DFT results

Sc3CO2 [Immm]
functional: r2SCAN meta-GGA
hull distance: 0.0 meV atom⁻¹
E_coh: 6.79 eV per atom
DOS at the Fermi level: 0.22 per eV per atom
band-structure Sommerfeld coefficient γ_band: 3.12 mJ/(mol K²)
crystal density: 4.28 g cm⁻³

BaAl2Si2 [P-3m1, no. 164]
functional: r2SCAN meta-GGA
hull distance: 29 meV atom⁻¹
E_coh: 4.05 eV per atom
DOS at the Fermi level: 0.11 per eV per atom
band-structure Sommerfeld coefficient γ_band: 1.30 mJ/(mol K²)
crystal density: 3.39 g cm⁻³